First-principles data

Crystal	Symmetry	Functional	Result
La-Au-Zn compound La2Au2Zn	C2/m	r2SCAN	volume of the unit cell 499.4 Å³; number of formula units Z 4
TiMoN2 (titanium molybdenum nitride)	P-6m2	PET-OMAD-S (machine-learned potential)	unit cell volume (4 atoms) 38.40 Å³
2H-silver gallium oxide	-	PBE	conventional cell volume 100.1 Å³; number of atoms in the cell 8; volume per atom 12.52 Å³
BaPb2	P-3m1	HISS	unit cell volume 112.9 Å³; number of atoms in the cell 3; volume per atom 37.63 Å³